Simulation summary

Cr2Au3Cu (P4/mmm)
functional: OFR2
remark: not the ground state
magnetic moment: 7.63 μB/formula unit

AlTiAu₂ (Fm-3m, cubic)
functional: r2SCAN
magnetic moment: 0.00 μB/formula unit

RuP₃ (P-1, triclinic)
functional: HSE06
net moment: 0.00 μB per formula unit

SnMnSrSb (Cmcm, orthorhombic)
functional: vdW-DF-cx
remark: another spin order may be lower
magnetic moment: 3.94 μB per formula unit

Mo₂SiO₆ (P4₂/mnm, tetragonal)
functional: r2SCAN
net magnetic moment: 0.00 μB/formula unit

MgCaLi₂Cl₆ (C2/m, monoclinic)
functional: r2SCAN
magnetic moment: 0.00 μB per formula unit

Ni3SiO5 (P4/nmm)
functional: r2SCAN
total magnetic moment: 0.00 μB per formula unit

Co8Al (I4/mmm)
functional: r2SCAN
net moment: 13.73 μB/formula unit

MnCrNbO6 (P42nm)
functional: r2SCAN+U
total magnetic moment: 0.00 μB per formula unit

D022-Mn3Ga (I4/mmm)
functional: optB88-vdW
net moment per formula unit: 1.78 μB

FeMgFrF₆ (Imma, orthorhombic)
functional: r2SCAN+U
total spin moment: 0.00 μB per formula unit

Fe₅Mn₃ (R32, rhombohedral)
functional: LAK
remark: another spin order may be lower
magnetic moment per formula unit: 24.62 μB

Rh₇Y₂Ba₂ (P-3m1, trigonal)
functional: PBE
net magnetic moment per formula unit: 0.00 μB

Ni₂CuBiO₆ (P-1, triclinic)
functional: r2SCAN+U+rVV10
magnetic moment: 1.0 μB/formula unit

Re4CoSi (I422)
functional: r2SCAN
total spin moment per formula unit: 0.00 μB

MnAuSb (P4/nmm)
functional: LDA
magnetic moment: 0.00 μB/formula unit

AlGa₂CaAs₃ (R3m, rhombohedral)
functional: r2SCAN+rVV10
total magnetic moment: 0.00 μB/formula unit

TaYSrBaO₆ (P4₂/n, tetragonal)
functional: r2SCAN
net moment: 0.00 μB/formula unit

CoMg (Fd-3m, cubic)
functional: r2SCAN
net magnetic moment per formula unit: 1.6 μB

BaMn2P2 (I4/mmm)
functional: PBE0
remark: in its own antiferromagnetic order
net moment per formula unit: 0.00 μB

Li3VS4 (I-42m)
functional: r2SCAN+rVV10
net magnetic moment: 0.00 μB per formula unit

CoPd (Pm)
functional: PBE
remark: another spin order may be lower
total magnetic moment: 2.14 μB/formula unit

Rb₂(OH)₂·H₂O (Pm, monoclinic)
functional: r2SCAN+rVV10
net magnetic moment per formula unit: 0.00 μB

WFeSr₂O₆ (Fm-3m, cubic)
functional: PBEsol
remark: another spin order may be lower
magnetic moment: 4.0 μB per formula unit